DFT results

r²SCAN run on Sm(SeO3)Cl (space group Pnma) (remark: 4f levels left out) finished: energy above hull (E_hull) = 0.0 meV atom⁻¹, D_calc = 4.42 g/cm³
r²SCAN run on K2IrF6 (space group P-3m1) finished: mean phonon frequency ⟨ω⟩ for K atoms = 112 1/cm, mean phonon frequency ⟨ω⟩ for Ir atoms = 184 1/cm, mean phonon frequency ⟨ω⟩ for F atoms = 279 1/cm
GGA-PBEsol run on (1 1 0) Ti3Ru2 surface (space group P4/mmm), 8.6-Å-thick slab finished: density of states within about 0.2 eV of the Fermi energy = 0.774 states/eV per atom
r²SCAN run on Zr3Pt4Sb4 (space group I-42m), at 600 K finished: third-order force as a percentage of the second-order force for classical thermal displacements = 20, percentage contribution of four-phonon processes to the scattering of heat-carrying phonons = 6, wave-like tunneling share of κL in percent = 4
r²SCAN run on BaLaZn10 (space group Pmmm) finished: electric field gradient Vzz at Ba = 3.23 ×10²¹ V/m², electric field gradient asymmetry η at the barium nucleus = 0.83, magnitude of CQ(Ba) = 18.4 MHz, highest Ba NQR frequency = 10.2 MHz, electric field gradient Vzz at La = 1.71 ×10²¹ V/m², electric field gradient asymmetry η at the lanthanum nucleus = 0.31
GW (G0W0 from HSE06) run on AgCd2InS4 (space group I-42m) finished: calculated Eg (direct) = 1.999 eV
r2SCAN+rVV10 with HSE06 band edges run on Hg2CdTe2Se (space group Cmc21), Te vacancy, in the growth that favours it most (remark: further charges may be stable) finished: formation energy at the VBM for charge state +2 = 0.53 eV, formation energy at the VBM for charge state 0 = 1.14 eV
r2SCAN+U run on Zn4Mn5Te3O18 (space group C2/c) finished: average Bader volume per Zn atom = 10.3 Å^3, average Bader volume per Mn atom = 10.4 Å^3, average Bader volume per Te atom = 8.5 Å^3, average Bader volume per O atom = 13.1 Å^3